r²SCAN+U predicts that Mn4Nb2O9 (space group Cc, No. 9) has a mean Bader charge (Mn) of 1.55 e, a mean Bader charge (Nb) of 2.82 e and a mean Bader charge (O) of -1.32 e.